Calculated properties

compound; symmetry; functional; calculated bandgap energy [eV]
Pd-Ag-Au compound Pd₁₄AgAu; Amm2; HSE06; 0.00